Li<sub>2</sub>OHI (space group Pnma, No. 62) by r2SCAN shifted to the HSE06 gap+SOC -> refractive index at long wavelengths 1.68, electronic permittivity 2.81, refractive index at 589 nm 1.71, birefringence at long wavelengths 0.050, birefringence at 589 nm 0.053, Abbe number 31
ThCeCa<sub>2</sub>N<sub>4</sub> (space group P2/m, No. 10) by r2SCAN shifted to the HSE06 gap -> refractive index at long wavelengths 2.66, electronic permittivity 7.07, refractive index at 589 nm 3.10, birefringence at long wavelengths 0.227, birefringence at 589 nm 0.428, onset of direct absorption at 1 per μm 2.21 eV
Pt<sub>2</sub>RbS<sub>3</sub> (space group R-3m, No. 166) by r2SCAN shifted to the HSE06 gap -> refractive index at long wavelengths 2.68, electronic permittivity 7.21, refractive index at 589 nm 3.12, birefringence at long wavelengths 0.602, birefringence at 589 nm 0.860, onset of direct absorption at 1 per μm 2.21 eV
BiLiNa<sub>2</sub>Br<sub>6</sub> (space group R3, No. 146) by r2SCAN shifted to the HSE06 gap+SOC -> refractive index at long wavelengths 2.00, electronic permittivity 4.00, refractive index at 589 nm 2.12, birefringence at long wavelengths 0.044, birefringence at 589 nm 0.055, Abbe number 9.3
KGaSi (space group P-6m2) by r2SCAN shifted to the HSE06 gap -> refractive index at long wavelengths 3.64, electronic permittivity 13.2, refractive index at 589 nm 2.96, birefringence at long wavelengths 1.865, birefringence at 589 nm 0.825, onset of direct absorption at 1 per μm 0.96 eV
Cu<sub>2</sub>Te<sub>2</sub>O<sub>5</sub>Cl<sub>2</sub> (space group P-4, No. 81) by r2SCAN shifted to the HSE06 gap -> refractive index at long wavelengths 1.99, electronic permittivity 3.95, refractive index at 589 nm 2.05, birefringence at long wavelengths 0.122, birefringence at 589 nm 0.140, Abbe number 21
Sr(SH)I (space group P63mc) by r2SCAN+rVV10 shifted to the HSE06 gap -> refractive index at long wavelengths 1.87, electronic permittivity 3.50, refractive index at 589 nm 1.92, birefringence at long wavelengths 0.006, birefringence at 589 nm 0.010, Abbe number 27
KGaP2O7 (space group P2_1/c, #14) by r2SCAN shifted to the HSE06 gap -> refractive index at long wavelengths 1.59, electronic permittivity 2.53, refractive index at 589 nm 1.60, birefringence at long wavelengths 0.009, birefringence at 589 nm 0.009, Abbe number 82
MgBiF<sub>5</sub> (space group Immm, No. 71) by r2SCAN shifted to the HSE06 gap+SOC -> refractive index at long wavelengths 1.60, electronic permittivity 2.55, refractive index at 589 nm 1.62, birefringence at long wavelengths 0.043, birefringence at 589 nm 0.042, Abbe number 33
SnIn<sub>4</sub>S<sub>7</sub> (space group Pc, No. 7) by r2SCAN+rVV10 shifted to the HSE06 gap -> refractive index at long wavelengths 2.38, electronic permittivity 5.64, refractive index at 589 nm 2.54, birefringence at long wavelengths 0.062, birefringence at 589 nm 0.087, onset of direct absorption at 1 per μm 2.88 eV
RbAtF<sub>2</sub> (space group R-3m, No. 166) by r2SCAN shifted to the HSE06 gap -> refractive index at long wavelengths 1.62, electronic permittivity 2.64, refractive index at 589 nm 1.65, birefringence at long wavelengths 0.156, birefringence at 589 nm 0.166, Abbe number 30
PbLu2Te4 (space group P2/m) by r2SCAN shifted to the HSE06 gap+SOC -> refractive index at long wavelengths 3.16, electronic permittivity 9.99, refractive index at 589 nm 3.81, birefringence at long wavelengths 0.109, birefringence at 589 nm 0.211, onset of direct absorption at 1 per μm 1.54 eV
Rb<sub>2</sub>U<sub>3</sub>O<sub>20</sub>I<sub>4</sub> (space group P-1, No. 2) by r2SCAN shifted to the HSE06 gap+SOC -> refractive index at long wavelengths 1.89, electronic permittivity 3.58, refractive index at 589 nm 1.94, birefringence at long wavelengths 0.147, birefringence at 589 nm 0.161, Abbe number 27
TaMnCs<sub>2</sub>S<sub>4</sub> (space group Fddd, No. 70) by r2SCAN+rVV10 shifted to the HSE06 gap -> refractive index at long wavelengths 2.58, electronic permittivity 6.67, refractive index at 589 nm 2.09, birefringence at long wavelengths 1.308, birefringence at 589 nm 0.396, onset of direct absorption at 1 per μm 0.92 eV
Ca<sub>2</sub>Na<sub>2</sub>F<sub>7</sub> (space group P-4m2, No. 115) by r2SCAN shifted to the HSE06 gap -> refractive index at long wavelengths 1.80, electronic permittivity 3.23, birefringence at long wavelengths 1.013, birefringence at 589 nm 4.860, onset of direct absorption at 1 per μm 1.79 eV, theoretical onset above band gap 0.00 eV
NiMgBaF<sub>6</sub> (space group P-31c, No. 163) by r2SCAN+U shifted to the HSE06 gap -> refractive index at long wavelengths 1.45, electronic permittivity 2.11, refractive index at 589 nm 1.46, birefringence at long wavelengths 0.003, birefringence at 589 nm 0.003, Abbe number 88
GaBaLiO<sub>3</sub> (space group Cmcm, No. 63) by r2SCAN shifted to the HSE06 gap -> refractive index at long wavelengths 1.89, electronic permittivity 3.58, refractive index at 589 nm 1.92, birefringence at long wavelengths 0.032, birefringence at 589 nm 0.035, Abbe number 42
MoCu<sub>2</sub>O<sub>4</sub> (space group Fd-3m, No. 227) by r2SCAN shifted to the HSE06 gap -> refractive index at long wavelengths 3.06, electronic permittivity 9.34, refractive index at 589 nm 4.29, onset of direct absorption at 1 per μm 1.99 eV, theoretical onset above band gap 0.00 eV, onset of direct absorption at 10 per μm 2.11 eV
InPtAgO<sub>4</sub> (space group Imma, No. 74) by r2SCAN shifted to the HSE06 gap -> refractive index at long wavelengths 2.36, electronic permittivity 5.56, refractive index at 589 nm 2.53, birefringence at long wavelengths 0.079, birefringence at 589 nm 0.068, onset of direct absorption at 1 per μm 2.71 eV
Tl<sub>2</sub>NaKO<sub>2</sub> (space group Cm, No. 8) by r2SCAN shifted to the HSE06 gap -> refractive index at long wavelengths 2.24, electronic permittivity 5.04, refractive index at 589 nm 2.49, birefringence at long wavelengths 0.073, birefringence at 589 nm 0.093, onset of direct absorption at 1 per μm 2.37 eV
BeNa<sub>2</sub>B<sub>2</sub>O<sub>5</sub> (space group C2/c, No. 15) by r2SCAN shifted to the HSE06 gap -> refractive index at long wavelengths 1.54, electronic permittivity 2.38, refractive index at 589 nm 1.55, birefringence at long wavelengths 0.079, birefringence at 589 nm 0.082, Abbe number 74
EuCs<sub>3</sub>F<sub>6</sub> (space group R-3m, No. 166) by r2SCAN shifted to the HSE06 gap -> refractive index at long wavelengths 1.40, electronic permittivity 1.95, refractive index at 589 nm 1.40, birefringence at long wavelengths 0.004, birefringence at 589 nm 0.004, Abbe number 110
PSeBr (space group P2<sub>1</sub>/c, No. 14) by r2SCAN+rVV10 shifted to the HSE06 gap -> refractive index at long wavelengths 2.44, electronic permittivity 5.96, refractive index at 589 nm 2.62, birefringence at long wavelengths 0.274, birefringence at 589 nm 0.344, onset of direct absorption at 1 per μm 2.73 eV
LiGaS<sub>2</sub>O<sub>8</sub> (space group C2/m, No. 12) by r2SCAN shifted to the HSE06 gap -> refractive index at long wavelengths 1.64, electronic permittivity 2.71, refractive index at 589 nm 1.66, birefringence at long wavelengths 0.024, birefringence at 589 nm 0.025, Abbe number 78